pyrochlore Ti<sub>2</sub>Y<sub>2</sub>O<sub>7</sub> / MS2 / theoretical energy gap 3.26 eV
CdZnO<sub>4</sub> in No. 14 / WC / theoretical energy gap 1.75 eV
HfMg<sub>6</sub>O<sub>8</sub> in No. 225 / HSE / theoretical energy gap 6.19 eV
Cd3Be2Se4Te in Imm2 / TM / theoretical energy gap 0.82 eV